First-principles data

Within r2SCAN meta-GGA, a cubic MnGa4(110) slab (Im-3m) (remark: on (110), nearest to Mn) is found to have a ΔE‡_diss from H2(g) (r²SCAN) of 0.252 eV and a transition-state energy E_TS for dissociative adsorption of H2 (r²SCAN) of 0.25 eV. Within r2SCAN meta-GGA, an orthorhombic LiNiCuZnSb2(101) slab (I212121) (remark: on (101), nearest to Ni) is found to have a ΔE‡_diss from H2(g) (r²SCAN) of 0.06 eV.